{"compound": "La2Pt3AlSi4", "space_group": "No. 115", "method": "r2SCAN", "absorption of a small sphere in water (400 to 700 nm) [μm²/μm³]": 15, "absorption of a small sphere in water (700 to 1350 nm) [μm²/μm³]": 7.5}
{"compound": "Mg8RhIn2", "space_group": "No. 71", "method": "r2SCAN", "remark": "metallic, and in good metals electrons carry most of the heat", "bulk over shear modulus": 1.86, "longitudinal sound speed [km/s]": 4.72, "transverse sound speed [km/s]": 2.64, "mean sound speed [km/s]": 2.94, "Debye temperature [K]": 317, "minimum lattice thermal conductivity [W/(m K)]": 0.73}
{"compound": "Al5AsSb4", "space_group": "Imm2", "system": "at 2 GPa", "method": "PBEsol", "remark": "without LO-TO splitting", "highest zone-center phonon frequency [cm⁻¹]": 352}
{"compound": "IrGaAl4", "space_group": "I41/amd", "system": "(010) surface, 10.5 Å film", "method": "HSE06", "density of states within about 0.2 eV of the Fermi level [states/eV per atom]": 0.329}
{"compound": "C10H10Cl4N2Pt", "space_group": "No. 12", "method": "HISS", "calculated smallest direct gap [eV]": 2.538}
{"compound": "ScZr3C2Te2", "space_group": "No. 156", "method": "r2SCAN", "resistivity times mean free path along worst axis [×10⁻¹⁶ Ω m²]": 54.5}
{"compound": "Cs2MnNpO6", "space_group": "No. 139", "method": "r²SCAN+U", "electrons per atom (filled shells, Np 5f)": 3.5, "band centre from the valence band top (filled shells, Np 5f) [eV]": -2.70, "electrons per atom (filled shells, O 2p)": 4.7, "band centre from the valence band top (filled shells, O 2p) [eV]": -2.57}
{"compound": "I-42d ZnGeAs2(100) on I-42d SiO2(001)", "method": "r²SCAN+rVV10 with HSE06 band edges", "valence offset (film less substrate) [eV]": 4.66, "conduction offset (film less substrate) [eV]": -2.15}
{"compound": "Pd4Cu3Sn", "space_group": "No. 123", "method": "r2SCAN", "states at Fermi level with spin-orbit coupling [per eV per atom]": 0.28}
{"compound": "La2AgGaS5", "space_group": "No. 36", "method": "r2SCAN", "remark": "signs depend on the cell's orientation", "piezoelectric stress coefficient (e15) [C/m²]": -0.07, "piezoelectric stress coefficient (e24) [C/m²]": 0.28, "piezoelectric stress coefficient (e31) [C/m²]": 0.01, "piezoelectric stress coefficient (e32) [C/m²]": 0.42, "piezoelectric stress coefficient (e33) [C/m²]": -0.10}
{"compound": "2H-CuScO2", "space_group": "No. 194", "method": "r2SCAN", "rms displacement at 298 K (Cu, c) [Å]": 0.066, "rms displacement at 298 K (Cu, perpendicular to c) [Å]": 0.139, "rms displacement at 298 K (Sc, c) [Å]": 0.094, "rms displacement at 298 K (Sc, perpendicular to c) [Å]": 0.064, "rms displacement at 298 K (O, c) [Å]": 0.070, "rms displacement at 298 K (O, perpendicular to c) [Å]": 0.080}
{"compound": "Ca3Co2Cu2P4", "space_group": "No. 164", "method": "r2SCAN", "largest spin moment within a sphere [μB]": 0.98}